Formula, Symmetry, Theory, V/N [Å3/atom]
monoclinic strontium nickel oxide Sr4Ni2O7, "P21/c, no. 14", r2SCAN+U, 13.8